Simulation summary

formula & space group & method & result \\
\hline
Ir3 Si1 V2 & P4/mmm, tetragonal & GGA-PBEsol & volume of the conventional unit cell 79.58 Å³; number of atoms in the cell 6 \\
Ni47PtCu16 & I4/mmm & r²SCAN & volume of the unit cell (128 atoms) 1381 Å³; volume per atom 10.79 Å³ \\
Nb1 W3 & P4$_2$/mmc, tetragonal & r²SCAN & conventional cell volume (Z = 2) 132.7 Å³; volume per atom 16.59 Å³ \\
titanium monoaluminide (TiAl) & I4$_1$/amd, tetragonal & r²SCAN & unit-cell volume (Z = 4) 129.8 Å³ \\
Cu2 O5 Ti2 & C2/c, monoclinic & r²SCAN & conventional cell volume (144 atoms) 1659 Å³ \\
Al5InP3As3 & Pm & GFN1-xTB (tight binding) & volume of the conventional unit cell (12 atoms) 266.1 Å³; volume per atom 22.18 Å³ \\
calcium dioxide (CaO$_2$) & I4$_1$/amd, tetragonal & r²SCAN & cell volume 202.7 Å³; number of atoms in the cell 12 \\
Fe1 Na2 O6 Ru1 & R3, rhombohedral & r²SCAN & unit cell volume (hexagonal axes) 346.5 Å³; number of atoms in the cell 30 \\